amorphous Sn22Si8.5In3.4O66.1 was studied in r2SCAN+rVV10 (remark: a learned potential made the glass), where its Cahill-Pohl lower limit to the thermal conductivity at 300 K equals 0.96 W/mK, its glass-limit thermal conductivity from Cahill's formula for T ≫ ΘD equals 1.1 W/mK, its compressional wave velocity equals 5.16 km/s and its transverse speed of sound equals 2.73 km/s.
C4H8AsOPS2 (No. 2) was studied in r2SCAN+rVV10, where its formation energy equals -0.3 eV atom⁻¹.
rhombohedral gadolinium oxide fluoride was studied in r2SCAN meta-GGA, where its E_above_hull equals 0.0 meV per atom, its atomisation energy per atom equals 6.69 eV atom⁻¹ and its ρ_calc equals 7.70 g cm⁻³. Experimentally, GdOF (phase not stated) has a density of 7.67 g/cm³.
Within r2SCAN+rVV10, Pd2B (110) deposited on tellurium (10-10) (remark: this method failed a lab check: work of separation) is found to have an ideal work of separation of 1.23 J m-2.
Within r2SCAN+SOC, Cs2Te3 (Cmc21) (remark: The undoped crystal's own electrons and holes change the coefficient by 10 μV/K or more up to 10¹⁸ per cm³ at 600 K and up to 10¹⁹ at 900 K, and the second set's often at heavier doping and lower temperature too. Those values, of which some even have their sign reversed, hang on the gap, and on giving electrons and holes the same relaxation time. r2SCAN usually makes a gap too narrow. HSE06 gives these bands a gap of 1.08 eV) is found to have an intrinsic electron or hole concentration at 600 K of 1.6e+17 cm^-3 and an intrinsic electron or hole concentration at 900 K of 3.2e+18 cm^-3.
Within r2SCAN+rVV10, molybdenum (111) deposited on tungsten mononitride (0001), fit 2 is found to have an ideal work of separation of 5.80 J m-2, a shortest interatomic distance across the interface of 2.46 angstrom and a V_CPD of -1.28 eV.
Within HSE06+SOC, La3WN5 (No. 140) is found to have an intrinsic electron or hole concentration at 900 K of 2.5e+16 cm^-3.
Within HSE06 hybrid DFT, Sc2AgF8 (No. 12) is found to have a calculated E_gap of 0.0 eV.